We ran PBE on tetragonal Nd2Pt2Pb (P4/mbm) and found that its crystallographic density Dx is 11.91 g/cm^3, its E_compound − E_competing phases is -18 meV atom⁻¹ and its N(EF) is 0.55 per eV per atom.

We ran r2SCAN on orthorhombic ZnTiN2 (Pna21) and found that its crystallographic density Dx is 4.90 g/cm^3 and its cohesive energy (E_coh) is 5.00 eV atom⁻¹.

When rhombohedral AgNiMn3O8 (R-3m) is calculated with r²SCAN+U, the crystallographic density Dx is 4.80 g/cm^3, the E_compound − E_competing phases is 45 meV atom⁻¹ and the N(EF) is 0.13 per eV per atom.

We ran PBE on Cs2NaCrF6 (R-3m) and found that its crystallographic density Dx is 4.20 g/cm^3, its E_compound − E_competing phases is -29 meV atom⁻¹ and its cohesive energy (E_coh) is 4.18 eV atom⁻¹.

When tetragonal Gd2O2IBr (P4mm) is calculated with r²SCAN+rVV10, the crystallographic density Dx is 6.87 g/cm^3, the E_compound − E_competing phases is 5 meV atom⁻¹ and the cohesive energy (E_coh) is 5.97 eV atom⁻¹.

We ran r2SCAN on tetragonal RuSe2 (P42/mnm) and found that its crystallographic density Dx is 7.061 g/cm^3, its mean nearest-neighbour (NN) spacing is 2.446 Å, its unit cell dimension a is 5.636 Å, its c lattice constant is 3.835 Å and its mean distance d_avg of the 3 nearest atoms from the Se site is 2.455 Å. Experiment gives RuSe2 (pyrite, Pa-3) a density of 8.25 g/cm³.

We ran r2SCAN on KNaS (P-62m) and found that its crystallographic density Dx is 2.08 g/cm^3, its E_compound − E_competing phases is 37 meV atom⁻¹ and its cohesive energy (E_coh) is 2.89 eV atom⁻¹.

We ran r²SCAN+rVV10 on rhombohedral Pb2PoTe (R-3m) and found that its crystallographic density Dx is 8.86 g/cm^3, its E_compound − E_competing phases is 3 meV atom⁻¹ and its cohesive energy (E_coh) is 3.20 eV atom⁻¹.

When tetragonal ZnP2O6 (I4122) is calculated with PBE, the crystallographic density Dx is 1.44 g/cm^3, the E_compound − E_competing phases is 49 meV atom⁻¹ and the cohesive energy (E_coh) is 4.94 eV atom⁻¹. In experiments on ZnP2O6 (amorphous), the density is 2.88 g/cm³ (melt-quenched glass).

When trigonal La2AsI2 (P-3m1) is calculated with r²SCAN+rVV10, the crystallographic density Dx is 5.54 g/cm^3, the E_compound − E_competing phases is -35 meV atom⁻¹, the cohesive energy (E_coh) is 4.70 eV atom⁻¹ and the N(EF) is 0.36 per eV per atom.

When orthorhombic Zr2AlSi (Amm2) is calculated with PBE, the crystallographic density Dx is 5.23 g/cm^3, the E_compound − E_competing phases is 27 meV atom⁻¹, the cohesive energy (E_coh) is 5.83 eV atom⁻¹ and the N(EF) is 0.52 per eV per atom.

When hexagonal TlBaLaBr6 (P-6) is calculated with r²SCAN+rVV10, the crystallographic density Dx is 5.68 g/cm^3, the E_compound − E_competing phases is -2 meV atom⁻¹ and the cohesive energy (E_coh) is 4.07 eV atom⁻¹.